LDA gives silver tetraiodomercurate (Ag$_{2}$HgI$_{4}$) (space group P-42m, no. 111) a volume of the unit cell of 240.0 Å³ and a number of atoms in the cell of 7. r2SCAN predicts that Ca2Mg3Au2Al (space group Cm) has a conventional cell volume of 366.2 Å³ and a number of formula units Z of 2.